Computed values

Crystal	Symmetry	System	observed	Method	Remark	Result
Sc₂MgGaSi	Pmc2₁	-	-	DFT (r2SCAN)	-	total magnetic moment per atom 0.00 μB per atom
BiSbS₂I₂	Pmn2₁	nanosheet, N = 2 layers	-	r2SCAN+D3(BJ)	-	me* 0.34 m0
TlMnF₄	C2/c	-	-	DFT (PBE)	-	theoretical band gap 1.28 eV
CsPO₂S	P2₁/c	-	-	r2SCAN+rVV10	-	ΔHf -1.93 eV per atom
CaMnF₄	I4/mcm	-	-	r2SCAN+U	-	theoretical density 3.73 g cm⁻³; formation energy with respect to competing phases 24 meV/atom
corundum-type In₂O₃	R3̄c	(0001) in-plane biaxial strain of -1.5%	unstrained In2O3 (Ia-3): electron mass 0.3 m_e (density-of-states)	DFT (PBE)	-	me* 0.16 m0
(112̄0)-oriented ScNb surface	P6̄m2	4.6 Å thin film	-	DFT (PBE)	-	specific surface energy 1.42 J/m²
rutile GeO₂	P4₂/mnm	3 GPa	-	PBEsol on HSE06 bands + spin-orbit coupling	-	spherically averaged electron mobility μn (300 K) 394.8 cm²/Vs; electron mobility in the ab plane at 300 K 345.3 cm²/Vs; c-axis electron mobility at 300 K 493.8 cm²/Vs
Al₄₈N₄₈ doped with sulfur and strained to −1%	-	-	-	HSE (32% exact exchange)	-	energy referenced to the fully relaxed bulk binaries 14 meV per cation
Sn₂CuIn	P6̄m2	-	-	DFT (PBE)	doubtful: it includes the strain energy of another functional's geometry	ΔHf 0.17 eV per atom
Li2HfF6	P42/mnm	temperature: 300	-	Boltzmann equation in PET-MAD, on a structure that the potential relaxed and DFT didn't	-	average lattice thermal conductivity at 300 K from the Boltzmann transport equation with a machine-learned potential 1.96 W/(m·K); lattice thermal conductivity along the most conductive direction at 300 K from the Boltzmann transport equation with a machine-learned potential 2.17 W/(m·K); MLIP-BTE phonon thermal conductivity at 300 K, minimised over all directions 1.54 W/(m·K); max/min LTC anisotropy at 300 K (MLIP-BTE) 1.41; κL,avg (300 K, isotopically pure, BTE, MLIP) 1.96 W/(m·K); average phonon linewidth-to-frequency ratio at 300 K from the Boltzmann transport equation with a machine-learned interatomic potential 7.9 %
tellurite (TeO₂)	-	nanosheet, layer number N = 1	-	PBE+D3(BJ)	-	energy of cleavage 0.53 J/m²